Simulation summary

* interface between Ca and AlGaN2(000-1): DFT-r2SCAN specific interfacial energy -0.04 J/m²
* interface between Rh2Sb and 3C-SiC(001): DFT-r2SCAN specific interfacial energy 0.99 J/m²
* interface between YIr2 and InGaP2(001): DFT-r2SCAN specific interfacial energy 0.07 J/m²
* interface between TiAl2 and InAlAs2(110): DFT-r2SCAN specific interfacial energy 0.78 J/m²
* Hf5Sn3 on AlGaN2(000-1): DFT-r2SCAN specific interfacial energy 0.38 J/m²
* Mo2C on GaN(000-1): DFT-r2SCAN specific interfacial energy 0.92 J/m²
* interface between Ti5Si3 and Si(111), with interfacial Sc: DFT-r2SCAN specific interfacial energy 0.60 J/m²
* interface between LaPt2 and Ge(001): DFT-r2SCAN specific interfacial energy 0.19 J/m²
* interface between MoSi2 and Si(111), with interfacial Sb: DFT-r2SCAN specific interfacial energy 1.73 J/m²
* interface between Ti and O-terminated diamond(001): DFT-r2SCAN specific interfacial energy -6.46 J/m²
* interface between IrGa and Ge(110): DFT-r2SCAN specific interfacial energy 0.71 J/m²
* interface between Zr2Ga and SiGe(110): DFT-r2SCAN specific interfacial energy -0.22 J/m²
* interface between ZrCr2 and Si(111): DFT-r2SCAN specific interfacial energy -0.50 J/m²
* interface between Nb3Ir and 4H-SiC(000-1): DFT-r2SCAN specific interfacial energy 1.66 J/m²
* interface between YIr and Si(001): DFT-r2SCAN specific interfacial energy -0.29 J/m²
* Hf on ZnSe(001): DFT-r2SCAN specific interfacial energy -0.49 J/m²
* NiAl on InAlAs2(001): DFT-r2SCAN specific interfacial energy 1.21 J/m²
* SrVO3 on CdSe(0001): DFT-r2SCAN specific interfacial energy 0.55 J/m²
* Ni on β-Ga2O3(001): DFT-r2SCAN specific interfacial energy 2.07 J/m²
* interface between Cu and β-Ga2O3(010): DFT-r2SCAN specific interfacial energy 2.19 J/m²
* LaGe on Ge(001): DFT-r2SCAN specific interfacial energy 0.294 J/m²
* interface between ReSi and Si(111): DFT-r2SCAN specific interfacial energy 0.81 J/m²
* Ta on GaSb(001): DFT-r2SCAN specific interfacial energy 0.758 J/m²
* interface between ZrRu2 and InAs(001): DFT-r2SCAN specific interfacial energy 0.49 J/m²
* interface between Hf3Rh5 and ZnO(10-10): DFT-r2SCAN specific interfacial energy -0.27 J/m²
* BaSi6 on Si(001): DFT-r2SCAN specific interfacial energy 0.28 J/m²
* interface between Sc and 6H-SiC(000-1): DFT-r2SCAN specific interfacial energy -0.89 J/m²
* Hf2Cu on InP(001): DFT-r2SCAN specific interfacial energy -0.57 J/m²
* interface between IrSi and InAlAs2(001): DFT-r2SCAN specific interfacial energy 1.31 J/m²
* interface between Au3In and c-BN(001): DFT-r2SCAN specific interfacial energy 4.87 J/m²
* interface between WGe2 and GaN(10-10): DFT-r2SCAN specific interfacial energy 1.94 J/m²
* interface between IrGe and ZnO(000-1): DFT-r2SCAN specific interfacial energy 1.30 J/m²